{"formula": "Hf2RhIrAs2", "sg": "No. 6", "case": "selenium incorporated on the arsenic sublattice, site 1b at 0.12 0.5 0.88", "xc": "DFT-HSE06", "transition level above valence band (+1/0) [eV]": 0.56, "transition level below conduction band (+1/0) [eV]": 0.00}